Calculations on a random alloy of Cu0.75Ag0.25GaTe2 in I-42d with HSE06 yield a band gap to the lowest conduction band at (0.5, 0.5, 0) on the Brillouin zone boundary of 1.57 eV. Calculations on BaPdGa6 in P4/mmm with r2SCAN yield a formation energy per atom of -0.50 eV atom⁻¹. Calculations on indium in Fddd with r2SCAN yield a ⟨q$_{Bader}$⟩(In) of 0.00 e. Calculations on Pd$_6$Zn$_5$Si in Immm with r2SCAN yield a plasma frequency of 5.90 eV, an RMS Fermi velocity of 7.30 ×10⁵ m/s, a ρλ of 11.9 ×10⁻¹⁶ Ω m², a lowest plasma frequency ω$_p$ of 5.01 eV, a largest principal plasma frequency of 6.79 eV and a ρ$_{0λ}$ along the best axis of 9.61 ×10⁻¹⁶ Ω m². Calculations on CuCoAs$_2$O$_7$ in P1 with r2SCAN+U yield a bulk elastic modulus of 108 GPa. Calculations on CaGa$_2$Bi$_2$O$_7$ in R32 with HSE06+BSE yield an electron–hole binding energy of the lowest direct excitonic state of 0.639 eV, a lowest bright exciton energy of 3.857 eV and a refractive index at λ = 589 nm from the Bethe–Salpeter equation of 2.143. With r2SCAN, we obtain for Ta$_3$Mo$_3$C in P4/nmm a crystal density of 13.13 g cm⁻³, an energy relative to competing phases of 124 meV atom⁻¹, a cohesive energy E$_c$ of 7.17 eV atom⁻¹ and a N(E$_F$) of 0.40 per eV per atom. With r2SCAN+SOC, we obtain for indium monosulfide in R3m an intrinsic conductivity per unit relaxation time (σ/τ) at T = 900 K of 0.0022 ×10¹⁸ per Ω m s. With r2SCAN, we obtain for La$_3$(BO$_3$)S$_3$ in P$\bar{1}$ a highest LO frequency of the IR-active modes of 1312 cm-1. Calculations on BaSn$_2$O$_3$ in Imma with r2SCAN yield a formation energy per atom of -1.96 eV atom⁻¹. With r2SCAN, we obtain for MgRhBi2 in P-3m1 an ε$_2$^inter(3 eV) of 10 and an ε$_2$^inter(5 eV) of 7.3. With DD-r2SCANH with spin-orbit coupling, we obtain for MgCu2SiTe4 in I-4 a calculated band gap of 1.18 eV. With r2SCAN, we obtain for BaHgSn in P63/mmc a color coordinate L* of 73, an a* coordinate in CIELAB color space of 8, a colour coordinate b* of 6 and a C* value in CIELAB color space of 10. Calculations on SnGe in P4/nmm with HSE12s yield a calculated band gap of 0.00 eV. Calculations on RbNa$_3$Ag$_2$Bi$_2$ in Pm with r2SCAN+rVV10 yield an occupation n_6p per Bi atom of 4.4 and a DOS-weighted average of E − E$_{VBM}$ over occupied Bi 6p states of -1.15 eV. Calculations on MoSeCl$_3$ in C2/c with r2SCAN+U+rVV10 yield a hull distance of 168 meV atom⁻¹ and a crystal density of 3.78 g cm⁻³. Calculations on SrFeAuP in P4/nmm with r2SCAN yield a ⟨q$_{Bader}$⟩(Sr) of 1.41 e, a ⟨q$_{Bader}$⟩(Fe) of 0.48 e, a ⟨q$_{Bader}$⟩(Au) of -0.56 e and a ⟨q$_{Bader}$⟩(P) of -1.33 e. Calculations on Mg2Rh5GeB2 in P4/mbm with r2SCAN yield an ε$_2$^inter(3 eV) of 13 and an ε$_2$^inter(5 eV) of 6.9. With r2SCAN+SOC, we obtain for Co$_5$Ni$_6$Pd in Cmmm a spin contribution to the magnetization of 1.28 T. Calculations on hydrogen in an interstitial position (H$_{\mathrm{i}}$) in LuBi$_3$O$_6$ in R$\bar{3}$ (at the allowed chemical potentials that minimize its formation energy) with r2SCAN with HSE06 band edges yield a formation energy (charge +1, Fermi level at VBM) of -1.50 eV and a formation energy (charge -1, Fermi level at VBM) of 3.51 eV. With r2SCAN, we obtain for LaAgOTe in P4/nmm a mean Ag Bader volume of 20.2 Å³, a mean La Bader volume of 20.4 Å³, a mean O Bader volume of 13.8 Å³ and a mean Te Bader volume of 35.2 Å³. With r2SCAN, we obtain for KF in Pm-3m an electron Fröhlich parameter α$_e$ of 4.60, a polaron binding energy E$_{pol}$ (electron) of 197 meV, a polaron mass for electrons of 1.6 m0 and a mean longitudinal optical phonon energy of 40 meV. Calculations on Rb3AgHg2Cl8 in P-3m1 with r2SCAN+rVV10 yield an occupation n_3p per Cl atom of 5.7 and a DOS-weighted average of E − E$_{VBM}$ over occupied Cl 3p states of -2.23 eV. Calculations on Mg$_6$Se$_5$S in C2/m with r2SCAN yield an electron mass in a direction 2° away from the perpendicular to the b–c plane of 0.32 m0, a m$_e$*[010] of 0.32 m0 and an effective electron mass at 2° to the c direction of 0.32 m0.